DFT results

Mg2AlBiO6 in No. 146 by SCAN+rVV10 -> volume of the unit cell (hexagonal axes, Z = 3) 314.5 Å³
Y3Fe3Sn in Cmcm by MACE-MPA-0 (machine-learned potential) -> cell volume V (Z = 4) 584.1 Å³
CaYPt2 in No. 123 by r²SCAN -> unit cell volume (Z = 1) 84.58 Å³
LiMg14Hf in No. 38 by SevenNet-0 (machine-learned potential) -> cell volume 718.0 Å³, number of atoms in the cell 32
MgCdZn2S4 in No. 8 by PBEsol -> cell volume V 342.3 Å³, number of formula units Z 2
TlNbO4 in No. 30 by PBEsol -> unit cell volume (Z = 2) 153.5 Å³
YGa3 in No. 221 by r²SCAN -> cell volume V 76.56 Å³, number of formula units Z 1
epsilon-tantalum nitride in No. 189 by PBEsol -> unit cell volume 67.45 Å³, number of atoms in the cell 6, volume per atom 11.24 Å³
Ta2TiVC4 in No. 12 by PBEsol -> volume of the conventional unit cell (Z = 2) 163.0 Å³, volume per atom 10.19 Å³
Hf2TiO6 in No. 71 by PBEsol -> unit cell volume 181.6 Å³, number of formula units Z 2
SrPb3Cu2O4F4 in No. 38 by PBEsol -> cell volume V (28 atoms) 411.7 Å³
Zr2Sn3Se10 in No. 12 by r2SCAN+D3(BJ) -> cell volume V (Z = 2) 783.8 Å³
Dy2Ir2Sn in No. 15 by r²SCAN -> cell volume V (20 atoms) 426.8 Å³
kagome iron monostannide in No. 191 by PBEsol (remark: not the ground state) -> volume of the conventional unit cell (Z = 3) 102.7 Å³
RuPd3Ir2Si3 in No. 38 by PBEsol -> unit cell volume 249.7 Å³, number of formula units Z 2, volume per atom 13.87 Å³
C6H12F6O8S4Sr in C2/c by r2SCAN+rVV10 -> volume of the unit cell (Z = 4) 1644 Å³
CsLaAu2Sb2 in P63/mmc by r²SCAN -> unit-cell volume 385.7 Å³, number of formula units Z 2
KLi5Se3 in No. 38 by r2SCAN+rVV10 -> unit-cell volume (Z = 2) 360.9 Å³, volume per atom 20.05 Å³
Ag3AuSiO4 in P-1 by r²SCAN -> volume of the conventional unit cell (Z = 2) 264.2 Å³, volume per atom 14.68 Å³
ordered BeS0.2Te0.8 in No. 44 by PBEsol -> unit cell volume 405.5 Å³, number of atoms in the cell 20
tantalum arsenide in No. 63 by r2SCAN+SOC -> unit cell volume 407.5 Å³, number of atoms in the cell 24
CsCl-type CaTl in Pm-3m by PBEsol -> volume of the conventional unit cell (Z = 1) 55.89 Å³
ZrPtSi in No. 216 by PBE -> volume of the unit cell 230.4 Å³, number of formula units Z 4, volume per atom 19.20 Å³
BaHg2P2 in P-3m1 by LDA -> conventional cell volume (Z = 1) 121.6 Å³, volume per atom 24.33 Å³
TiMoGe in No. 160 by MACE-MPA-0 (machine-learned potential) (remark: doubtful: it relaxed to a cell whose proportions differ from the given one's by over 8%) -> unit cell volume (hexagonal axes) 143.7 Å³, number of atoms in the cell 9
Cs4CdGa12Sb6P4 in No. 217 by r²SCAN -> conventional cell volume (54 atoms) 1384 Å³
CoNiTe2 in P-3m1 by SevenNet-0 (machine-learned potential) -> unit-cell volume (Z = 1) 72.34 Å³
As2Se2S in No. 166 by r2SCAN+rVV10 -> cell volume V (hexagonal axes, 15 atoms) 332.1 Å³
Sr6SSe3Te2 in No. 12 by SevenNet-0 (machine-learned potential) -> cell volume (Z = 2) 793.0 Å³
TiTaWMo in Cmm2 by PBE -> volume of the unit cell 132.1 Å³, number of atoms in the cell 8, volume per atom 16.51 Å³
chalcopyrite silver aluminum selenide in No. 122 by r²SCAN -> volume of the unit cell (Z = 4) 393.1 Å³, volume per atom 24.57 Å³
Ba2In in No. 140 by PBEsol -> cell volume V 547.1 Å³, number of atoms in the cell 12